DFT results

compound	space group	case	functional	remark	result	observed
Ti2GeSi3	C2221	at 600 K	DFT-r2SCAN	metallic, and in good metals electrons carry most of the heat; by r2SCAN, their part is 58 W/(m K) at 300 K; the lattice part leaves out scattering by electrons, so may be too high	κ_L along a 4.7 W m-1 K-1; lattice contribution to the b-axis thermal conductivity 5.2 W m-1 K-1; lattice part of the thermal conductivity along c 6.4 W m-1 K-1	-
ZnLaPO	R-3m	T = 600 K	DFT-r2SCAN	-	κ_L 4.3 W m-1 K-1; phonon thermal conductivity of the isotopically pure crystal 4.3 W m-1 K-1; lattice thermal conductivity of a polycrystal with 100 nm grains 2.9 W m-1 K-1; thermal diffusivity due to phonons 2.0 mm²/s; C_V 2.18 MJ/(m³ K); specific-heat-weighted anharmonic phonon linewidth in percent of frequency 5.0	-
alpha-BeI2	Ibam	at 300 K	r2SCAN+rVV10	-	κ_L along a 0.52 W m-1 K-1; lattice contribution to the b-axis thermal conductivity 0.52 W m-1 K-1; lattice part of the thermal conductivity along c 3.4 W m-1 K-1	-
VCr2InO6	R3	T = 300 K	r2SCAN+U	-	κ_L 12 W m-1 K-1; phonon thermal conductivity of the isotopically pure crystal 12 W m-1 K-1; lattice thermal conductivity of a polycrystal with 100 nm grains 6.0 W m-1 K-1; thermal diffusivity due to phonons 4.1 mm²/s; C_V 2.94 MJ/(m³ K); specific-heat-weighted anharmonic phonon linewidth in percent of frequency 1.3	-
AuAsO4	C2/c	T = 300 K	DFT-r2SCAN	-	κ_L along a 12 W m-1 K-1; lattice contribution to the b-axis thermal conductivity 4.0 W m-1 K-1; lattice part of the thermal conductivity along c 10 W m-1 K-1	-
Al23V4	P63/mmc	T = 300 K	DFT-r2SCAN	metallic, and in good metals electrons carry most of the heat; the lattice part leaves out scattering by electrons, so may be too high	κ_L along a 3.9 W m-1 K-1; lattice contribution to the b-axis thermal conductivity 3.9 W m-1 K-1; lattice part of the thermal conductivity along c 3.7 W m-1 K-1	-
ordered InSb0.5As0.5	P-4m2	T = 600 K	r2SCAN+rVV10	-	κ_L 5.1 W m-1 K-1; phonon thermal conductivity of the isotopically pure crystal 5.1 W m-1 K-1; lattice thermal conductivity of a polycrystal with 100 nm grains 2.8 W m-1 K-1; thermal diffusivity due to phonons 3.9 mm²/s; C_V 1.31 MJ/(m³ K); specific-heat-weighted anharmonic phonon linewidth in percent of frequency 2.7	-
WMnCa2N4	Pmn21	T = 600 K	DFT-r2SCAN	-	κ_L along a 4.9 W m-1 K-1; lattice contribution to the b-axis thermal conductivity 3.3 W m-1 K-1; lattice part of the thermal conductivity along c 5.1 W m-1 K-1	-
WC-type MoN	P-6m2	at 300 K	DFT-r2SCAN	metallic, and in good metals electrons carry most of the heat; the lattice part leaves out scattering by electrons, so may be too high	κ_L along a 13 W m-1 K-1; lattice contribution to the b-axis thermal conductivity 13 W m-1 K-1; lattice part of the thermal conductivity along c 20 W m-1 K-1	MoN (phase not stated): thermal conductivity 16 W/(m K) (ceramic, 298 K, pressed and sintered)
K3ScSi2O7	P63/mmc	at 300 K	DFT-r2SCAN	-	κ_L 2.4 W m-1 K-1; phonon thermal conductivity of the isotopically pure crystal 2.4 W m-1 K-1; lattice thermal conductivity of a polycrystal with 100 nm grains 2.2 W m-1 K-1; thermal diffusivity due to phonons 1.1 mm²/s; C_V 2.12 MJ/(m³ K); specific-heat-weighted anharmonic phonon linewidth in percent of frequency 4.1	-
InMnBiO6	P-31c	T = 300 K	r2SCAN+U	-	κ_L 10 W m-1 K-1; phonon thermal conductivity of the isotopically pure crystal 10 W m-1 K-1; lattice thermal conductivity of a polycrystal with 100 nm grains 5.6 W m-1 K-1; thermal diffusivity due to phonons 3.9 mm²/s; C_V 2.64 MJ/(m³ K); specific-heat-weighted anharmonic phonon linewidth in percent of frequency 1.1	-
ZnNiAl4O8	R3m	at 300 K	r2SCAN+U	-	κ_L along a 5.8 W m-1 K-1; lattice contribution to the b-axis thermal conductivity 5.8 W m-1 K-1; lattice part of the thermal conductivity along c 4.3 W m-1 K-1	-